Task: estimate the HSE result for interstitial F paired with S on the N site in gallium nitride (remark: the host may rearrange around S_N–F_i(+2)).
Answer: metastable charge-state transition level (2+/1+) referenced to the VBM 0.92 eV and metastable charge-state transition level (2+/1+) under the CBM 2.28 eV

Q: What does HSE give for Al on the Hf site paired with Al on the Hf site in HZO [Pc, No. 7] (an ordered alloy) (remark: the host may rearrange around Al_Hf–Al_Hf(0))?
A: The metastable acceptor ionization energy (0/1-) is 2.03 eV and the metastable charge-state transition level (0/1-) under the CBM is 3.56 eV.

Q: What does r²SCAN give for P on the Si site paired with N on the O site in hafnon (hafnium silicate)?
A: The metastable charge-state transition level (4+/3+) referenced to the VBM is -0.41 eV, the metastable charge-state transition level (3+/2+) referenced to the VBM is -0.34 eV, the metastable acceptor ionization energy (0/1-) is 6.08 eV and the metastable charge-state transition level (1-/2-) referenced to the VBM is 4.57 eV.

Task: estimate the PBE0 result for interstitial H paired with a vacant Zr site in m-zirconia (remark: the host may rearrange around v_Zr–H_i(0)).
Answer: metastable acceptor ionization energy (0/1-) 2.15 eV